| crystal | symmetry | theory | result |
|---|---|---|---|
| Zn2GaTaN4 | Pmn21 | DFT (r2SCAN) | per-axis rms displacement of Zn atoms from equilibrium at 0 K 0.041 Å; per-axis rms displacement of Ga atoms from equilibrium at 0 K 0.036 Å; per-axis rms displacement of Ta atoms from equilibrium at 0 K 0.027 Å; per-axis rms displacement of N atoms from equilibrium at 0 K 0.051 Å |
| Sr$_3$ScP$_3$ | Pnma | r²SCAN+rVV10 | per-axis rms displacement of Sr atoms from equilibrium at 0 K 0.045 Å; per-axis rms displacement of Sc atoms from equilibrium at 0 K 0.046 Å; per-axis rms displacement of P atoms from equilibrium at 0 K 0.054 Å |
| BaNiO2 | Cmcm | r²SCAN+U | per-axis rms displacement of Ba atoms from equilibrium at 0 K 0.040 Å; per-axis rms displacement of Ni atoms from equilibrium at 0 K 0.040 Å; per-axis rms displacement of O atoms from equilibrium at 0 K 0.057 Å |
| 3R-tantalum diselenide | - | r²SCAN+rVV10 | per-axis rms displacement of Ta atoms from equilibrium at 0 K 0.031 Å; per-axis rms displacement of Se atoms from equilibrium at 0 K 0.038 Å |